First-principles data

Formula; Symmetry; System; Functional; Exfoliation energy (HSE06, no vdW correction) [meV/Å^2]
Nb5Se2; I4/mmm; scheme: MBD-FI, parts: layers; the tool for HSE06 with many-body dispersion; 0.8